Computed values

With PBEsol, we obtain for W2Ru (P-3m1) (on the lattice of V2Ru) a density of states within about 0.2 eV of the Fermi level of 0.900 states/eV per atom, a shear modulus (Hill average) of 122.4 GPa, a Young's modulus (Hill average) of 342.8 GPa, an elastic constant C11 of 815.5 GPa, an elastic constant C12 of 519.3 GPa and an elastic constant C13 of 391.7 GPa.
Calculations on Ca1 Ga1 La1 Si1 (#38) with LDA yield a density of states within about 0.2 eV of the Fermi level of 0.485 states/eV per atom and a mean Fermi velocity of 2.994 10⁵ m/s.
With PBEsol, we obtain for C49 HfSi2 (#63) a density of states within about 0.2 eV of the Fermi level of 0.233 states/eV per atom.
Calculations on TaNiGa (P-62m) with LDA yield a density of states within about 0.2 eV of the Fermi level of 0.486 states/eV per atom.
Calculations on La1 O3 Ti1 (#12) with LDA yield a density of states within about 0.2 eV of the Fermi level of 0.279 states/eV per atom.
Calculations on Sc3PtMn2 (P4/mmm) with r²SCAN yield a density of states within about 0.2 eV of the Fermi level of 0.944 states/eV per atom, a spin polarisation near the Fermi level of -32.94 %, a shear modulus (Hill average) of 39.08 GPa, a Young's modulus (Hill average) of 100.8 GPa, an elastic constant C11 of 124.3 GPa and an elastic constant C12 of 66.48 GPa.
With PBEsol, we obtain for CaBe2Ge2-type YIr2Si2 (-2.4% uniaxial strain along [001]) a density of states within about 0.2 eV of the Fermi level of 0.474 states/eV per atom, an energy relative to the unstrained cell of 5.711 meV/atom and a uniaxial stress, positive in tension of -4.687 GPa.
Calculations on Cu1 Hf1 Sn1 (#216) (on the lattice of HfIrSn) with optB88-vdW yield a density of states within about 0.2 eV of the Fermi level of 0.583 states/eV per atom and a mean Fermi velocity of 5.064 10⁵ m/s.
Calculations on C1 Fe2 Sc1 Ti1 (#123) with PBEsol+SOC yield a density of states within about 0.2 eV of the Fermi level of 1.283 states/eV per atom.
Calculations on Sc2ZrIn (Pmm2) with OFR2 yield a density of states within about 0.2 eV of the Fermi level of 0.824 states/eV per atom and a mean Fermi velocity of 2.440 10⁵ m/s.
With WC, we obtain for Cr3 Sn1 (#223) (on the lattice of Cr3Al) a density of states within about 0.2 eV of the Fermi level of 0.801 states/eV per atom and a largest spin moment on one atom of 0.000 μB.
With LDA (VWN), we obtain for Ni2Cu (P-3m1) (-0.75% biaxial strain in the (0001) plane) a density of states within about 0.2 eV of the Fermi level of 1.356 states/eV per atom, a mean Fermi velocity of 2.468 10⁵ m/s, a spin polarisation near the Fermi level of -64.63 % and a largest spin moment on one atom of 0.444 μB.
With MS0, we obtain for MAX-phase Mo2GaC (-1.6% uniaxial strain along [0001]) a density of states within about 0.2 eV of the Fermi level of 0.525 states/eV per atom, an energy relative to the unstrained cell of -0.624 meV/atom and a uniaxial stress, positive in tension of -2.727 GPa.
Calculations on the (100) surface of CoPd5 (Cmmm) (5.7 Å film) with HSE03 yield a density of states within about 0.2 eV of the Fermi level of 0.507 states/eV per atom, a spin polarisation near the Fermi level of -48.52 % and a largest spin moment on one atom of 2.596 μB.
Calculations on Cr1 Ga1 O6 V2 (#146) with PBEsol yield a density of states within about 0.2 eV of the Fermi level of 0.518 states/eV per atom, a spin polarisation near the Fermi level of 100 % and a largest spin moment on one atom of 2.353 μB.
Calculations on Al4 Ca1 Zn1 (#216) with HSE06 yield a density of states within about 0.2 eV of the Fermi level of 0.447 states/eV per atom.